First-principles data

Task: estimate the LAK result for SnSiGe2 (P-4m2).
Answer: unit cell volume 104.2 Å³ and number of formula units Z 1

Q: What does SevenNet-0 (machine-learned potential) give for WVC2 (No. 187)?
A: The cell volume V (Z = 1) is 39.58 Å³.

Task: estimate the r²SCAN result for Na4Cl3Br (No. 221).
Answer: unit-cell volume 185.4 Å³ and number of formula units Z 1

Task: estimate the vdW-DF3-opt2 result for V2O3 (No. 71).
Answer: volume of the conventional unit cell 97.73 Å³ and number of formula units Z 2

Q: What does EAM (force field) give for TiWAl (No. 187)?
A: The volume of the unit cell (Z = 1) is 53.53 Å³.

Task: estimate the r²SCAN result for zinc-blende MgSe (F-43m).
Answer: unit cell volume (8 atoms) 210.3 Å³ and volume per atom 26.29 Å³

Task: estimate the r²SCAN+rVV10 result for CaGe2 (P-3m1).
Answer: unit cell volume (3 atoms) 68.13 Å³

Task: estimate the GGA-PBEsol result for rutile VO2.
Answer: volume of the conventional unit cell 57.49 Å³ and number of formula units Z 2

Q: What does GGA-PBEsol give for GaAl2 (P-3m1)?
A: The unit cell volume (3 atoms) is 49.99 Å³.

Task: estimate the LDA result for ZrZnInAl (No. 47).
Answer: volume of the unit cell 69.84 Å³ and number of formula units Z 1

Task: estimate the r²SCAN+rVV10 result for K3SbBr6 (No. 14).
Answer: conventional cell volume (20 atoms) 691.8 Å³

Task: estimate the r²SCAN result for Ni5SiBi (P4/mmm).
Answer: volume of the conventional unit cell 90.51 Å³ and number of atoms in the cell 7

Q: What does r²SCAN give for Ni4CuAg2 (No. 63)?
A: The cell volume (28 atoms) is 352.8 Å³ and the volume per atom is 12.60 Å³.

Task: estimate the r²SCAN+rVV10 result for Cs3AuBrF (P21/m).
Answer: cell volume 535.3 Å³ and number of atoms in the cell 12

Task: estimate the optB86b-vdW result for Hf3RuRh2 (P4/mmm).
Answer: conventional cell volume (Z = 1) 101.7 Å³

Q: What does optB88-vdW give for TaV2SiC4 (No. 156)?
A: The volume of the conventional unit cell (8 atoms) is 95.29 Å³ and the volume per atom is 11.91 Å³.

Task: estimate the r²SCANh result for FrRb11(OCN)11(SeCN) (P1).
Answer: cell volume 921.6 Å³ and number of formula units Z 1

Task: estimate the PET-OMAD-S (machine-learned potential) result for W3Cu (No. 10).
Answer: unit cell volume 118.4 Å³ and number of atoms in the cell 8

Q: What does GGA-PBEsol give for Pt3Si (No. 12)?
A: The conventional cell volume is 233.5 Å³ and the number of atoms in the cell is 16.

Q: What does vdW-DF-cx give for Ba(IO3)2·H2O (No. 15)?
A: The cell volume (Z = 4) is 698.4 Å³.

Task: estimate the LDA result for Zr2Al (No. 139).
Answer: unit cell volume (6 atoms) 117.9 Å³

Q: What does r²SCAN give for NaCaZr2F11 (No. 12)?
A: The volume of the unit cell (30 atoms) is 467.4 Å³.

Task: estimate the MACE-MPA-0 (machine-learned potential) result for CoNiPbS4 (No. 8).
Answer: unit cell volume 276.3 Å³, number of atoms in the cell 14 and volume per atom 19.73 Å³

Task: estimate the LDA result for Mg6GeO8 (No. 225).
Answer: unit cell volume 584.0 Å³ and number of atoms in the cell 60